Computed values

We ran r2SCAN on Hf2Sn4Ta2O13 (C2221) and found that its magnetic moment per formula unit is 0.00 μB.